Computed values

* silver cadmium indium sulfide AgCdInS₃ in Cm, (010) slab: r²SCAN+rVV10 surface semilocal electron affinity 5.00 eV, surface semilocal ionisation energy 5.63 eV
* CoAl₂O₄ spinel, (100) slab: r²SCAN+rVV10 surface semilocal electron affinity 2.46 eV, surface semilocal ionisation energy 4.73 eV
* cadmium arsenide CdAs₂ in I4₁22, (110) slab: r²SCAN+rVV10 (remark: about 0.7 eV more on a face of like energy) surface semilocal electron affinity 3.81 eV, surface semilocal ionisation energy 4.42 eV
* Cd₅OS₄ in I4̄m2, (100) slab: r²SCAN+rVV10 surface semilocal electron affinity 5.09 eV, surface semilocal ionisation energy 6.26 eV
* yttrium scandium oxide YSc₃O₆ in P2₁/m, (301̄) slab: r2SCAN surface semilocal electron affinity 3.47 eV, surface semilocal ionisation energy 6.66 eV
* LaYO2(O2) in Cm, (010) surface: r2SCAN (remark: a learned potential puts a cut that couldn't be used 0.33 J/m² lower) surface semilocal electron affinity 0.60 eV, surface semilocal ionisation energy 4.70 eV
* Sr3V2O8 in R-3m, (10-11) surface: r2SCAN (remark: about 1.9 eV more on a face of like energy; the crystal distorts in a learned potential) surface semilocal electron affinity 1.18 eV, surface semilocal ionisation energy 5.28 eV